DFT results

crystal; space group; method; electron effective mass m* [mₑ]
LiAuO2; I4122; r2SCAN; 1.10
MgV5O10; P1; r2SCAN+U; 4.20